Computed values

| crystal | symmetry | case | functional | remark | result |
|---|---|---|---|---|---|
| P6_322 SrTa4O11(10-12) on Pnma LaLuO3(001) | - | - | r²SCAN+rVV10 | - | work of separation 2.13 J/m²; shortest distance across 1.99 Å; interface dipole 1.62 eV |
| SnCu2Se2S | No. 9 | temperature: 300, grain: 20 | Boltzmann equation in r²SCAN | - | mean width of the phonons, as a share of their frequency, at 300 K by the Boltzmann equation in r2SCAN 4.13 %; share of the lattice thermal conductivity that is tunnelling between modes at 300 K by the Boltzmann equation in r2SCAN 4.31 % |
| I-42d CdGeAs2(100) on a P-4m2 AlInAs2(001) [zincblende (100)] substrate, coincidence cell 4 | - | - | r²SCAN+rVV10 | not checked against measurements | valence offset (film less substrate) 0.22 eV; conduction offset (film less substrate) -0.79 eV |
| CoNi14Rh | Amm2 | - | r2SCAN meta-GGA | - | mean Bader basin volume (Co) 10.2 Å³; mean Bader basin volume (Ni) 10.6 Å³; mean Bader basin volume (Rh) 14.0 Å³ |
| AgMnF4 | P21/c | - | r²SCAN+U | - | electron density of states mass 3.4 m_e; effective density of conduction states at 300 K 1.6e+20 per cm³; distance to the next conduction band of its spin 0.04 eV; distance to the conduction bottom of the other spin 1.68 eV; hole mass 4.4 m_e; hole density of states mass 2.7 m_e |
| Fe5Si | No. 164 | - | r2SCAN meta-GGA | - | formation energy -0.2 eV/atom |
| C22H26CdN8O6 | No. 2 | - | r²SCAN+rVV10 | - | volume 9 Å³/atom |
| bulk 2H-WS2 | - | Cl hopping between interstitial positions, q = +1 | RPA+ on HSE06's orbitals | In this method r2SCAN's two structures are level within 0.03 eV, so they probably aren't its own minimum and saddle, and its own barrier may be higher; The program warned of gap_may_close; this method missed its lab check | migration barrier (within the (0 0 1) plane) 0.00 eV |
| ScLaGe | No. 129 | - | r2SCAN meta-GGA | - | interband ε2 (0.5 eV) 15; interband ε2 (0.75 eV) 17; interband ε2 (1 eV) 17; interband ε2 (1.25 eV) 13; interband ε2 (1.5 eV) 13; interband ε2 (2 eV) 17 |
| CrTiB4 | No. 71 | - | r2SCAN meta-GGA | - | volume 8 Å³/atom |
| VPt4 | C2/m | on the lattice of VAu4 | DFT-LDA | - | density of states within about 0.4 eV of the Fermi level 1.282 states/eV per atom |
| Zn2MgTe3 | No. 9 | Te-on-Zn antisite defect (Te(Zn)), site at 0.0 0.25 0.5, multiplicity 4, Wyckoff letter a | r²SCAN+rVV10 with HSE06 band edges | - | transition level above valence band (-1/-2) 1.79 eV; transition level below conduction band (-1/-2) 0.80 eV |
| Pb2PtRb | No. 63 | - | r2SCAN meta-GGA | - | states at the Fermi level 0.41 per eV per atom |
| Os(0001) on PtCoO2(11−20) (delafossite structure) | - | - | r²SCAN+rVV10 | - | work of separation 3.08 J/m²; work of adhesion (at most twice the metal's surface energy) 3.08 J/m²; contact angle 99 degrees; spacing 2.08 Å |
| Fd-3m MgCu2(110) on I-42d AgGaTe2(101) | - | - | r²SCAN+rVV10 with HSE06 band edges | this method failed a lab check: a barrier's change between two metals on one substrate | electron barrier 0.30 eV; hole barrier 0.75 eV |
| KAgSe | P4/nmm | +1.8% shear strain between [001] and [110] | TASK | - | calculated band gap 2.0 eV |
| Y3AlN | Pm-3m | +0.8% biaxial strain in the (111) plane | r2SCAN meta-GGA | - | volume 22 Å³/atom |
| MgYLaO4 | No. 19 | - | r2SCAN meta-GGA | - | volume 13 Å³/atom |
| Ga2Cd2CaN4 | No. 8 | - | PET-OMat-S (machine-learned potential) | - | shear modulus (Hill average) 51.91 GPa; Young's modulus (Hill average) 133.8 GPa; Poisson's ratio (Hill average) 0.289; longitudinal speed of sound in a polycrystal 5.424 km/s; transverse speed of sound in a polycrystal 2.954 km/s; elastic Debye temperature 404.3 K |
| WLa3O7 (010) surface | No. 11 | outermost layer La2O3, subsurface 2 O, from the bulk band edges | r²SCAN+U | - | surface electron affinity 0.8 eV |
| Nb2TaS6 | No. 12 | - | r²SCAN+rVV10 | - | mean Bader charge (Ta) 2.10 e; mean Bader charge (Nb) 1.76 e; mean Bader charge (S) -0.94 e |
| non-crystalline indium magnesium tin tungsten oxide (In0.37Mg0.27Sn0.19W0.17O1.715) | - | - | r²SCAN+rVV10 | a learned potential made the glass | electronic dielectric constant 4.05; static dielectric constant 18.1 |
| AlAgGeSe4 | No. 82 | - | r²SCAN+rVV10 | - | formation energy -0.5 eV/atom |
| CaCu10Zn2 | Fmmm | (011) surface | r2SCAN meta-GGA | - | surface energy 1.4 J/m2 |
| Dy2ZnS2O14Te2 | No. 2 | at 300 kelvin | r2SCAN meta-GGA | - | cubic forces at classical thermal displacements percent of harmonic 14 |
| VAgO3 | No. 63 | - | r2SCAN meta-GGA | - | nearest neighbours (V–O) 1.62 Å; nearest neighbours (Ag–O) 2.18 Å |
| GaAg2TlS4 | No. 82 | - | r2SCAN meta-GGA | - | band centre from the valence band top (filled shells, Ga 4s) -8.08 eV; electrons per atom (filled shells, Ga 4p) 1.7; electrons per atom (filled shells, S 3p) 4.7; band centre from the valence band top (filled shells, S 3p) -2.95 eV |
| Pa2Mn2Li8O11 | No. 1 | - | r²SCAN+U | - | volume 11 Å³/atom |
| NiZr2AsP (11-20) surface | No. 194 | t_film = 5.7 Å | PET-OMat-S (machine-learned potential) | - | surface energy 1.6 J/m2 |
| Co3YO6 | No. 12 | Co vacancy (V(Co)), 2d position, fractional coordinates 0, 0.5, 0.5, host decomposition products as atomic reservoirs | r²SCAN with HSE06 band edges | further charges may be stable | formation energy with Fermi level at valence band top (charge -3) 9.49 eV |
| Al3Ni2V | No. 123 | - | r2SCAN meta-GGA | - | mean Bader basin volume (V) 14.2 Å³; mean Bader basin volume (Ni) 18.2 Å³; mean Bader basin volume (Al) 8.6 Å³ |
| Al4AuRh3 | No. 123 | - | PET-OMat-S (machine-learned potential) | - | lowest optical phonon at the zone centre (negative if imaginary) 29.47 cm⁻¹ |